Computed values

Formula & Space group & System & Theory & Remark & FWHM at 300 K of the luminescence from electron capture by a centre of charge 0 [eV] \\
\hline
trigonal DyAl$_3$Cl$_{12}$ & P3$_1$12 & Mg at the Al position (MgAl), Wyckoff position 3b (0.93, 0.07, 5/6) & r2SCAN+rVV10 with HSE06 band edges & further charges may be stable & 0.86 \\